Calculated properties

cesium hafnium fluoride (Cs2HfF6) (P-3m1, no. 164) | DFT (r2SCAN) | mean Bader basin volume (Cs) 33.8 Å³ | mean Bader basin volume (Hf) 9.7 Å³ | mean Bader basin volume (F) 16.4 Å³
ZnSe2O5 (Pbcn, no. 60), H in an interstitial position (H_i), in equilibrium with the host's decomposition products | r2SCAN with HSE06 band edges | formation energy with Fermi level at valence band top (charge +1) -0.98 eV | formation energy with Fermi level at valence band top (charge 0) 1.88 eV | formation energy with Fermi level at valence band top (charge -1) 4.38 eV
ordered Ge0.5Si0.5 (C2/m, no. 12), temp. 600 K | DFT (r2SCAN) | cubic forces at classical thermal displacements percent of harmonic 21 | four phonon percent of heat carrying phonons scattering 10 | tunnelling percent of conductivity 1
Ag3OsCl2F6 (C2/m, no. 12) | r2SCAN shifted to the HSE06 gap | calculated onset above band gap 0.05 eV | onset of direct absorption at 10 per μm 2.21 eV | direct absorption at 589 nm 1.6 per μm | efficiency of an ideal solar cell 0.5 μm thick by direct absorption 17.8 %
AlTa7N8 (Fm-3m) | DFT (r2SCAN) | volume 10.4 Å³/atom
BaLu2O4 (Pnma) | r2SCAN with independent particles and HSE06's gap | Abbe number 45.3
magnesium nickel boride (Mg2Ni3B) (R-3m, no. 166), Au on the Ni site (Au_Ni), 1 in every 12 substituted | rev-vdW-DF2 (remark: doubtful: it includes the strain energy of another functional's geometry) | substitution energy 0.30 eV
lutetium tungsten oxide (Lu2W3O12) (Pm, no. 6) | r2SCAN, of the electrons alone, at long wavelengths | birefringence 0.070 | refractive index 1.569
C49 HfSi2 (Cmcm, no. 63), temp. 600 K | DFT (r2SCAN) | frequency below which heat is carried (50%) 78 cm-1 | frequency below which heat is carried (90%) 248 cm-1
intermetallic Sr2MgNiIn6 (P-3m1, no. 164) | DFT (r2SCAN) | electrons per atom (filled shells, Ni 3d) 9.0 | band centre from the Fermi level (filled shells, Ni 3d) -1.81 eV | electrons per atom (filled shells, In 5s) 1.3 | band centre from the Fermi level (filled shells, In 5s) -5.33 eV | electrons per atom (filled shells, In 5p) 2.4 | band centre from the Fermi level (filled shells, In 5p) -2.43 eV
barium titanium sulfide (Ba2TiS4) (P21/m, no. 11), native S interstitial (S_i) | r2SCAN+rVV10 with HSE06 band edges | transition level above valence band (+2/0) 0.28 eV | transition level below conduction band (+2/0) 3.02 eV | transition level above valence band (0/-2) 2.64 eV | transition level below conduction band (0/-2) 0.66 eV
In2SbAs (I-42d) | r2SCAN+rVV10 | bulk over shear modulus 2.08 | longitudinal sound speed 3.89 km/s | transverse sound speed 2.10 km/s | mean sound speed 2.35 km/s | Debye temperature 222 K | minimum lattice thermal conductivity 0.45 W/(m K)
intermetallic Ta4VMo3 (Pmmm, no. 47) | DFT (r2SCAN) | sizes of spin moments (with spin-orbit coupling, V) 1.48 μB
VCrGeC (P-3m1, no. 164) | DFT (r2SCAN) (remark: metallic, and in good metals electrons carry most of the heat) | bulk over shear modulus 1.69 | longitudinal sound speed 6.85 km/s | transverse sound speed 3.94 km/s | mean sound speed 4.38 km/s | Debye temperature 571 K | minimum lattice thermal conductivity 1.6 W/(m K)
intermetallic LaMgNiZn2 (Imm2, no. 44) | DFT (r2SCAN) | volume 19.4 Å³/atom
Bi2ZrO5 (Pnma) | DFT (r2SCAN) | mean Bader basin volume (Bi) 16.7 Å³ | mean Bader basin volume (Zr) 10.2 Å³ | mean Bader basin volume (O) 12.7 Å³
intermetallic Ni5Pt7 (Pmm2, no. 25) | DFT (r2SCAN) | bulk modulus 226 GPa
intermetallic La3RuAg2 (Immm, no. 71) | DFT (r2SCAN) | unscreened plasma energy of free electrons 3.47 eV | least unscreened plasma energy over polarisations 3.31 eV | lowest plasmon 10.54 eV | plasmonic quality −ε1/ε2 at 633 nm 0.28 | sunlight absorbed by an opaque piece 42 % | daylight through a 10 nm film 29 %
Ge3SbSe6 (P21/m, no. 11), (001) surface, terminated by a half layer of Se over Se and Ge | r2SCAN+rVV10 | mean surface energy 0.23 J/m² | mean tensile surface stress averaged over directions -0.2 N/m
aluminum silicide (AlSi2) (I41/amd, no. 141), (103) surface | DFT (r2SCAN) | work function 4.82 eV
erbium iron silicide (Er2FeSi2) (C2/m, no. 12) | DFT (r2SCAN) | bulk modulus 100 GPa
InSb2AlP3As (Amm2, no. 38) | HLE17 | calculated band gap 0.00 eV
Ti2FeCd2 (I4/mmm) | DFT (r2SCAN) | bulk modulus 96 GPa
Sr2CaZn9 (R-3m) | DFT (r2SCAN) | interband ε2 (3 eV) 7.6 | interband ε2 (5 eV) 4.7
intermetallic Ti3Ni4Al (P4/mmm, no. 123) | DFT (r2SCAN) | colour CIELAB (L*) 73 | colour CIELAB (a*) -3 | colour CIELAB (b*) -4 | colour CIELAB (C*) 5
Rb3NpF8 (I4/mmm) | DFT (r2SCAN) | distance to the next valence band of its spin 0.00 eV | distance to the valence top of the other spin 1.68 eV
Hf3ZrGe4Sb4 (I4mm, no. 107) | DFT (PBEsol) | longitudinal speed of sound in a polycrystal 4.766 km/s | transverse speed of sound in a polycrystal 2.890 km/s | elastic Debye temperature 348.6 K
diaspore-type GaO(OH) | hybrid DFT (HSE06) | electronic permittivity 3.37 | refractive index 1.83 | birefringence 0.007 | reflectance below the gap 0.087 | electronic polarisability 3.45 Å³ per formula unit; vs measured: refractive index = 1.84 (orthorhombic)
AcScPuO6 (P-31c) | r2SCAN+U | magnetisation 0.17 T
SrMg5Sb4 (P-3m1) | r2SCAN+rVV10 | bulk modulus 45 GPa
Fm-3m Pd(111) on Fm-3m Au(111) | r2SCAN+rVV10 | work of separation 3.00 J/m² | shortest distance across 2.62 Å | contact potential 0.00941 eV
ZrB12/3C-SiC (110) interface | DFT (r2SCAN) | interface energy 2.15 J/m²